compound; space group; functional; result
WRu₂Ag; Fm3̄m, #225; PBEsol; "density of states within about 0.2 eV of the Fermi level 0.939 states/eV per atom; mean Fermi velocity 3.322 10⁵ m/s; shear modulus (Hill average) 64.42 GPa; Young's modulus (Hill average) 179.4 GPa; elastic constant C11 298.3 GPa; elastic constant C12 266.7 GPa"
tetragonal thorium diarsenide; -; BLYP; density of states within about 0.2 eV of the Fermi level 0.367 states/eV per atom